Computed values

* triclinic BaSr5As3 in P-1: r²SCAN cell volume V 2598 Å³, number of atoms in the cell 72
* monoclinic Cd5ZnO6 in C2/m: r²SCAN cell volume V 299.5 Å³, number of atoms in the cell 24
* IrAs3 in Im-3: PET-OMat-S (machine-learned potential) cell volume V 636.9 Å³, number of atoms in the cell 32
* 4H-Ag in P63/mmc: GFN1-xTB (tight binding) cell volume V (4 atoms) 75.71 Å³
* tetragonal Hf3Mo4 in I4/mmm: r²SCAN cell volume V 248.4 Å³, number of formula units Z 2, volume per atom 17.74 Å³
* monoclinic Sn3Si3Ge8 in Cm: r²SCAN cell volume V 685.4 Å³, number of formula units Z 2, volume per atom 24.48 Å³
* orthorhombic CsGdZnTe3 in Cmcm: AM05 cell volume V (Z = 4) 880.3 Å³
* ZnSiO3 in Pnma: MACE-MPA-0 (machine-learned potential) cell volume V 171.9 Å³, number of formula units Z 4, volume per atom 8.597 Å³